[DFT-r2SCAN] CsNaPbF₆ (cesium sodium lead fluoride) in F4̄3m: unit cell volume = 690.8 Å³, number of atoms in the cell = 36
[DFT-PBEsol] Cu-Rh-Ti compound CuRh₄Ti₅ in P4/mmm: unit-cell volume (10 atoms) = 143.7 Å³
[MACE-MPA-0 (machine-learned potential)] corundum-type Ti₂O₃ in R3̄c: unit cell volume (hexagonal axes, Z = 6) = 316.8 Å³, volume per atom = 10.56 Å³
[PET-OMAD-S (machine-learned potential)] Ga₂MgGeN₄ in Pmm2: cell volume = 93.26 Å³, number of atoms in the cell = 8
[DFT-r2SCAN] Cd-Ag-In compound Cd₅AgIn₂ in I4/mmm: volume of the conventional unit cell = 350.3 Å³, number of formula units Z = 2
[r²SCAN+rVV10] Sn₇PtAg₁₆Te₁₆Se₈ in Pm: unit cell volume (48 atoms) = 1455 Å³, volume per atom = 30.32 Å³
[DFT-r2SCAN] La-Au-Ga compound LaAu₉Ga₃ in C2/m: volume of the conventional unit cell (26 atoms) = 481.3 Å³
[SevenNet-l3i5 (machine-learned potential)] ordered Hf₀.₇₅Zr₀.₂₅O₂ in C2/c: volume of the conventional unit cell = 547.0 Å³, number of atoms in the cell = 48